With r2SCAN+rVV10, we obtain for BaAl₂Br₈ (No. 13) a nearest-neighbour Al–Br distance of 2.31 Å and a nearest-neighbour Ba–Br distance of 3.30 Å.